Simulation summary

- HfSnS3Te [P3m1, trigonal]: r²SCAN+D3(BJ) energy of formation -1.06 eV per atom
- Sr2CuGaO3S [P4/nmm], Mg on Cu's site: r²SCAN with HSE06 band edges transition level above valence band (+1/0) 2.04 eV, transition level below conduction band (+1/0) 0.02 eV
- MnNi2 [Fd-3m, cubic]: DFT-r2SCAN (remark: not the ground state) density of states within about 0.2 eV of the Fermi level 0.779 states/eV per atom, spin polarisation near the Fermi level -60.72 %, largest spin moment on one atom 4.029 μB
- Rb3WF7 [P4/mbm, tetragonal]: r²SCAN+U shifted to the HSE06 gap refractive index at 589 nm (across c) 1.53, refractive index at 589 nm (along c) 1.54